First-principles data

Crystal & Space group & Functional & Result \\
\hline
Cd2Pd3Si & R-3m & PET-MAD-S 1.6 (machine-learned potential) & unit cell volume (hexagonal axes, 18 atoms) 297.2 Å³; volume per atom 16.51 Å³ \\
hexagonal SiO₂ & P6₄22 & PBE+D3(BJ) & volume of the unit cell 124.1 Å³; number of formula units Z 3 \\
orthorhombic NiSbAs & Pmn2₁ & DFT (PBEsol) & unit cell volume 109.2 Å³; number of atoms in the cell 6 \\
tetragonal Ta-Os compound Ta₅Os & P4/mmm & r2SCAN meta-GGA & volume of the unit cell 103.8 Å³; number of formula units Z 1 \\